Simulation summary

## CuIn2S3Cl (R-3m)
r²SCAN results
share of the lattice thermal conductivity that is tunnelling between modes in r2SCAN at 300 K: 6 %
ratio of the best direction's lattice thermal conductivity to the worst's at 300 K by the Boltzmann equation in r2SCAN: 1.55
lattice thermal conductivity in its worst direction at 300 K by the Boltzmann equation in r2SCAN: 2.28 W/(m K)
mean width of the phonons, as a share of their frequency, in r2SCAN at 300 K: 3.9 %
lattice thermal conductivity in its best direction at 300 K by the Boltzmann equation in r2SCAN: 3.54 W/(m K)
free path beyond which half of the heat is carried at 300 K by the Boltzmann equation in r2SCAN: 92.3 nm